crystal, space group, functional, cell volume (8 atoms) [Å³], volume per atom [Å³]
RbSe4TlY2, P-6m2, PET-OMat-S (machine-learned potential), 242.7, 30.33